{"compound": "Ba₄Ir₃O₁₀", "space_group": "Cmce", "method": "r2SCAN", "DOS at the Fermi level (SOC included) [per eV per atom]": 0.32}
{"compound": "Mg2Ag3Ga3", "space_group": "Pmmm", "method": "r2SCAN", "Ga–Ga nearest-neighbor distance [Å]": 2.87, "Mg–Ag nearest-neighbor distance [Å]": 2.88, "Ag–Ga nearest-neighbor distance [Å]": 2.90}
{"compound": "S₂Ti", "space_group": "R-3m", "system": "scheme: MBD-FI, parts: layers", "method": "HSE06+TS (on r2SCAN+rVV10's structures, with its gain from restacking)", "E_exf (HSE06+TS) [meV/Å^2]": 32.0}
{"compound": "Ba₂S₄V", "space_group": "P2₁/m", "method": "HSE06", "high-frequency dielectric constant": 5.20, "RI": 2.28, "birefringence magnitude": 0.188, "reflectivity below the band gap": 0.152, "clamped-ion polarisability [Å³ per formula unit]": 26.3}